DFT results

| Compound | Symmetry | Theory | Result |
|---|---|---|---|
| SrCa₃Pd₄P₄ | Pmm2, no. 25 | HISS | unit-cell volume 245.0 Å³; number of formula units Z 1 |
| Zr₅₇O₂₃ | P321, no. 150 | r²SCAN | cell volume 1367 Å³; number of atoms in the cell 80; volume per atom 17.09 Å³ |
| Cs₂CaZn₂S₄ | C2/m, no. 12 | SevenNet-l3i5 (machine-learned potential) | cell volume 498.5 Å³; number of atoms in the cell 18 |
| Sc₂Hf₄C₇ | I4/mmm, no. 139 | r²SCAN | unit cell volume (26 atoms) 314.3 Å³; volume per atom 12.09 Å³ |
| LuLiO₂ | P6₃/mmc, no. 194 | HSE06 | volume of the conventional unit cell 114.0 Å³; number of formula units Z 2 |
| B1 CsCl | - | MACE-MPA-0+D3(BJ) (machine-learned potential) | cell volume 335.7 Å³; number of formula units Z 4; volume per atom 41.96 Å³ |
| Cd₄S₂SeTe | Amm2, no. 38 | Stillinger-Weber (force field) | cell volume V 442.5 Å³; number of formula units Z 2; volume per atom 27.66 Å³ |
| Sr₂TaSnO₆ | Fm-3m, no. 225 | PBE | cell volume (40 atoms) 587.9 Å³ |
| NaAlSbH | P6₃mc, no. 186 | CAM-B3LYP | volume of the conventional unit cell 179.5 Å³; number of formula units Z 2; volume per atom 22.44 Å³ |
| GaAlP2 | Pmn21 | PBEsol | volume of the unit cell 162.3 Å³; number of formula units Z 2; volume per atom 20.29 Å³ |
| CuPdF₄ | C2/m, no. 12 | r²SCAN | unit cell volume 153.2 Å³; number of atoms in the cell 12 |
| Mn₄Ge₃Si | R3, no. 146 | r²SCAN | volume of the conventional unit cell (hexagonal axes, 24 atoms) 315.8 Å³ |
| Sc8Fe2InGa5 | I4/mmm | r²SCAN | unit cell volume 580.1 Å³; number of atoms in the cell 32 |
| Pd₃Si | I4/mcm, no. 140 | r²SCAN | unit cell volume 228.6 Å³; number of atoms in the cell 16 |
| Nb | Im-3m | PBEsol | unit-cell volume (2 atoms) 35.04 Å³ |
| KTlPu₂Br₈ | P2/m, no. 10 | r²SCAN+U | cell volume 471.5 Å³; number of atoms in the cell 12; volume per atom 39.29 Å³ |